Calculated properties

- Ag2Se (P63/mmc): DFT (PBE) net magnetic moment per f.u. 0.00 μ_B
- Bi2Sn2S5 (P-3m1, no. 164): r2SCAN+rVV10 net moment 0.00 μB/formula unit
- Ta3CrRu4 (Im-3m, no. 229): DFT (r2SCAN) (remark: another spin order may be lower) net magnetic moment 4.23 μB per formula unit
- W2AlB2 (Pmmn): DFT (r2SCAN) net moment per formula unit 0.00 μB
- Bi3Te4 (R-3m): r2SCAN+D4 magnetic moment 0.00 μB/formula unit
- NbVF6 (Fm-3m, no. 225): DFT (r2SCAN) (remark: not the ground state) net moment per formula unit 2.0 μB
- In2S3 (P3112, no. 151): DFT (r2SCAN) total spin moment 0.00 μB/formula unit
- Sr4Cr3O10 (I4/mmm, no. 139): mBEEF (remark: not the ground state) magnetic moment 6.00 μB per formula unit
- W9TlAs2 (P4/mmm): DFT (r2SCAN) net moment 0.00 μB/formula unit
- BaMn2F6 (P-31m): r2SCAN+U net magnetic moment 10.00 μB/formula unit
- VPd5 (Cmmm, no. 65): rev-vdW-DF2 (remark: other calculations of this phase find no net moment) net magnetic moment per f.u. 0.81 μ_B
- SrPbZrVO6 (F-43m, no. 216): DFT (PBEsol) (remark: another spin order may be lower) net magnetic moment per f.u. 1.00 μ_B